Simulation summary

With r2SCAN+rVV10, we obtain for Cr2Mn2Ge2C in I4/mmm a density of 6.29 g/cm3, a formation energy with respect to competing phases of 58 meV per atom, a cohesive energy of 4.40 eV atom⁻¹ and a D(EF) of 0.47 per eV per atom. Calculations on AgLa3O5 in Pm with r2SCAN meta-GGA yield a density of 6.16 g/cm3, a formation energy with respect to competing phases of 41 meV per atom and a cohesive energy of 6.28 eV atom⁻¹.